Computed values

Q: What does DFT (PBEsol) give for ordered Nb₀.₅Ta₀.₅Si (Pmm2)?
A: The volume of the unit cell is 62.50 Å³ and the number of atoms in the cell is 4.